First-principles data

[r²SCAN with the gap of HSE06, with independent particles] Ba3DyRuIrO9 (space group P6_3mc, hexagonal): film's extinction coefficient k at 365 nm = 0.67, film's refractive index n at 365 nm = 1.84
[DFT-r2SCAN] MnV2S4 (space group C2/m, monoclinic): quadrupole coupling size (V) = 3.52 MHz, highest NQR line (V) = 0.735 MHz
[DFT-r2SCAN] RbAgH2 (space group I-42d, tetragonal): energy above hull = 15 meV/atom, cohesive energy = 2.19 eV/atom, density = 4.64 g/cm³
[r²SCAN shifted to the HSE06 gap] Na3Sr2TcO6 (space group C2/m, monoclinic): refractive index at 589 nm (at 5° from c) = 0.02, refractive index at 589 nm (at 29° from b) = 1.34, refractive index at 589 nm (at 33° from a) = 1.99
[r²SCAN + spin-orbit coupling] ZnBeTe2 (space group Pmn2_1, orthorhombic), n-type carriers: Seebeck coefficient at 900 K (doping 1e+18 per cm³) = -716 μV/K, Seebeck coefficient at 900 K (doping 1e+19 per cm³) = -518 μV/K, Seebeck coefficient at 900 K (doping 1e+20 per cm³) = -322 μV/K, Seebeck coefficient at 900 K (doping 1e+21 per cm³) = -141 μV/K
[DFT-HSE06] CaNiPt3O8 (space group R-3m, rhombohedral): sizes of the largest moments within atomic spheres (Ni) = 1.74 μB
[DFT-PBEsol] SrCuGaN (space group P4/nmm): volume = 16.7 Å³/atom
[optB88-vdW] K2O2 (space group Cmce, orthorhombic): calculated band gap = 2.51 eV
[r²SCAN+rVV10] Cs2Pa2NpSe6 (space group C2/m, monoclinic): states at Fermi level with spin-orbit coupling = 0.39 per eV per atom
[r²SCAN+rVV10] Sr2ZnAsP (space group Cmc2_1, orthorhombic): electron mass (along c) = 0.20 m_e, electron mass (along a) = 0.22 m_e, electron mass (along b) = 0.31 m_e
[DFT-r2SCAN] Rh4Sn3As (space group Pm, monoclinic): reflectance (450 nm) = 46 %, reflectance (550 nm) = 52 %, reflectance (633 nm) = 53 %, reflectance (650 nm) = 52 %
[DFT-r2SCAN] BiInAl2S6 (space group C2/c, monoclinic): nearest neighbours (Al–S) = 2.25 Å, nearest neighbours (In–S) = 2.56 Å, nearest neighbours (Bi–S) = 2.70 Å
[r²SCAN+rVV10] Ba6S5 (space group C2/m, monoclinic): formation energy = -2.20 eV/atom
[DFT-r2SCAN] ScMg4Zr2 (space group I4/mmm, tetragonal): magnetic moment = 0.08 μB/atom
[DFT-r2SCAN] Tl2SnO3 (space group Pnma), at 300 K: lattice thermal conductivity = 1.5 W/(m K), isotopically pure lattice thermal conductivity = 1.5 W/(m K), lattice thermal conductivity in 100 nm grains = 1.3 W/(m K), lattice thermal diffusivity = 0.72 mm²/s, isochoric heat capacity = 2.03 MJ/(m³ K), heat capacity weighted anharmonic linewidth percent of frequency = 5.2
[DFT-r2SCAN] CoNi4Ag3 (space group Cmm2, orthorhombic), in the CoNi4Cu3 lattice: magnetic moment = 0.46 μB/atom
[DFT-r2SCAN] La2MnRhSi4 (space group Amm2, orthorhombic): shear modulus = 64.9 GPa, Young's modulus = 161 GPa, Poisson ratio = 0.24, density = 5.94 g/cm³, hydrostatic bulk modulus = 105 GPa, universal anisotropy index = 0.18
[DFT-r2SCAN] Zr2PdGa (space group Amm2, orthorhombic): elastic constant (C11) = 192 GPa, elastic constant (C12) = 115 GPa, elastic constant (C13) = 103 GPa, elastic constant (C22) = 144 GPa, elastic constant (C23) = 103 GPa, elastic constant (C33) = 217 GPa
[TASK] chalcopyrite BeSnAs2: calculated excess of the least direct gap over the band gap in TASK = 0.24 eV
[DFT-r2SCAN] Eu2Tl3In (space group P3m1, trigonal): field gradient Vzz (In) = 3.79 ×10²¹ V/m², field gradient's asymmetry (In) = 0.08, quadrupole coupling size (In) = 70.7 MHz, highest NQR line (In) = 11.8 MHz
[DFT-PBEsol] CoCu5Pd3 (space group Imm2, orthorhombic), under 10 GPa pressure: magnetic moment = 0.23 μB/atom
[DFT-r2SCAN] CoNiPt6 (space group P4/mmm): mean interband ε2 from 800 to 2500 nm = 64
[r²SCAN+rVV10] Y4Bi2AsSe (space group P2/m): colour CIELAB (L*) = 65, colour CIELAB (a*) = 2, colour CIELAB (b*) = -5, colour CIELAB (C*) = 5
[DFT-r2SCAN] Sr4Al6O12Te (space group I-43m, cubic), T = 300 K: frequency below which heat is carried in 100 nm grains (50%) = 223 cm-1, frequency below which heat is carried in 100 nm grains (90%) = 512 cm-1
[r²SCAN + spin-orbit coupling] AgPtF5 (space group C2/c, monoclinic), valence-band holes (remark: The undoped crystal's own electrons and holes change the coefficient by 10 μV/K or more up to 10²⁰ per cm³ at 600 K and up to 10²¹ at 900 K, and the second set's often at heavier doping and lower temperature too. Those values, of which some even have their sign reversed, hang on the gap, and on giving electrons and holes the same relaxation time. r2SCAN usually makes a gap too narrow. HSE06 gives these bands a gap of 1.82 eV; The holes are so heavy that they may hop rather than move in bands, which the calculation assumes): Seebeck coefficient at 900 K (doping 1e+18 per cm³) = -330 μV/K, Seebeck coefficient at 900 K (doping 1e+19 per cm³) = -325 μV/K, Seebeck coefficient at 900 K (doping 1e+20 per cm³) = -234 μV/K, Seebeck coefficient at 900 K (doping 1e+21 per cm³) = 177 μV/K
[DFT-r2SCAN] Mg2BN2Cl (space group Pbca): electron density of states mass = 0.41 m_e, effective density of conduction states at 300 K = 6.7e+18 per cm³, distance to the next conduction band = 1.48 eV, hole mass = 7.1 m_e, hole density of states mass = 10 m_e, effective density of valence states at 300 K = 8.5e+20 per cm³
[r²SCAN+rVV10 shifted to the HSE06 gap] CdTl2SnPo4 (space group I-42m): refractive index at long wavelengths = 4.04, electronic permittivity = 16.3, refractive index at 589 nm = 4.04, birefringence at long wavelengths = 0.169, birefringence at 589 nm = 0.014, onset of direct absorption at 1 per μm = 0.86 eV
[r²SCAN+U] V5O6(BO3) (space group Cmc2_1, orthorhombic): bulk modulus = 134 GPa
[r²SCAN+rVV10] Mn2RuTe6 (space group P-31m, trigonal): states at the Fermi level per eV per atom of its element (Mn 3d) = 0.22, states at the Fermi level per eV per atom of its element (Ru 4d) = 1.08, states at the Fermi level per eV per atom of its element (Te 5s) = 0.009, states at the Fermi level per eV per atom of its element (Te 5p) = 0.53
[DFT-r2SCAN] CaPdAg3 (space group P2_1/m, monoclinic): volume = 18.9 Å³/atom
[r²SCAN+U+rVV10 shifted to the HSE06 gap] TlMn2SbCl8 (space group C2/m, monoclinic): refractive index at long wavelengths = 1.98, electronic permittivity = 3.92, refractive index at 589 nm = 2.06, birefringence at long wavelengths = 0.057, birefringence at 589 nm = 0.052, Abbe number = 15
[Stillinger-Weber (force field)] wurtzite CdS (space group P6_3mc, hexagonal): lowest optical phonon at the zone centre (negative if imaginary) = 96.48 cm⁻¹